Calculated properties

Task: estimate the DFT (r2SCAN) result for La₄O₄Se₂S (Amm2, #38).
Answer: upper limit of the phonon spectrum 529 cm-1, highest zone-centre LO frequency 516 cm-1, centroid of the phonon DOS 219 cm-1, TD derived from the average phonon frequency 420 K, maximum phonon gap width Δω_max 29 cm-1 and phonon zero-point energy EZP 40.7 meV atom⁻¹

Task: estimate the DFT (PBEsol) result for CdHg₄SeTe₄ (Imm2, #44).
Answer: mean atomic volume 33.3 A^3/atom

Task: estimate the HSEsol result for SrMgAu₂Si₂ (P3̄m1, #164) (in the SrMgCu₂Si₂ lattice).
Answer: theoretical band gap 0.00 eV

Task: estimate the DFT (r2SCAN) result for Zr₄Ag₄AlGa₃ (Imm2, #44).
Answer: crystallographic density Dx 7.788 g/cc, avg. NN distance rNN 2.732 Å, a-axis length 4.493 Å, b-axis lattice constant 12.59 Å, lattice parameter c 7.782 Å and average distance from Al to its 3 nearest neighbors 2.584 Å

Task: estimate the DFT (r2SCAN) result for MnRh₂Te₂Se₂ (C2/m, #12).
Answer: √⟨u²⟩ per Cartesian component for Mn at 0 K 0.052 Å, √⟨u²⟩ per Cartesian component for Rh at 0 K 0.035 Å, √⟨u²⟩ per Cartesian component for Te at 0 K 0.035 Å and √⟨u²⟩ per Cartesian component for Se at 0 K 0.041 Å

Q: What does MS-PBEl give for SrPdNi₄ (P6̄m2, #187)?
A: The total magnetic moment per atom is 0.42 μB/atom.

Task: estimate the r2SCAN on a learned potential's paths result for Sr migration by the vacancy mechanism in Aurivillius-phase SrBi2Ta2O9 (Cmc21) (charge: 2, path: the easiest).
Answer: activation energy for migration 3.99 eV

Task: estimate the hybrid DFT (HSE06) result for BaLa2O4 (Fd-3m).
Answer: theoretical band gap 4.84 eV

Q: What does DFT (r2SCAN) give for Sr₂NiAuN (P4/mmm, #123)?
A: The a-axis length is 5.381 Å and the lattice parameter c is 3.582 Å.

Q: What does DFT (r2SCAN) give for Mg2HfZrN4 (P2/m)?
A: The theoretical direct band gap is 1.499 eV.

Q: What does DFT (r2SCAN) give for YCoNiSi₂ (I4̄m2, #119)?
A: The minimum cobalt–silicon bond distance d_min is 2.28 Å, the minimum nickel–silicon bond distance d_min is 2.28 Å and the minimum yttrium–silicon bond distance d_min is 3.04 Å.

Task: estimate the hybrid DFT (HSE06) result for Ag₂NaLiZn₂Se₄ (C222, #21).
Answer: crystallographic density Dx 3.842 g/cc, avg. NN distance rNN 2.503 Å, a-axis length 6.327 Å, b-axis lattice constant 14.94 Å, lattice parameter c 6.330 Å and average distance from the Ag site to its 20 nearest neighbors 4.402 Å

Q: What does DFT (LDA) give for Au6Si (P4/mmm)?
A: The heat of formation is -0.02 eV/atom.

Task: estimate the DFT (r2SCAN) result for CaRh₂O₆ (P3̄1m, #162).
Answer: electron density-of-states effective mass 6.6 m_e, conduction band effective density of states Nc at 300 K 4.3e+20 cm^-3, energy separation to the next conduction band of the same spin 0.00 eV, hole mass 2.2 m_e, hole DOS effective mass 4.7 m_e and 300 K effective density of valence-band states NV 2.6e+20 cm^-3

Task: estimate the DFT (r2SCAN) result for MoCoNi₂ (I4̄m2, #119).
Answer: perceptual lightness L* 84, CIELAB a* (+ red, − green) 1, yellowness (b*) -4 and chroma C* 4

Q: What does DFT (r2SCAN) give for Ta₆AlSi (Pm3̄, #200)?
A: The absorption cross section per unit volume of a small sphere in water from 400 to 700 nm is 12 μm²/μm³ and the absorption cross section per unit volume of a small sphere in water from 700 to 1350 nm is 4.7 μm²/μm³.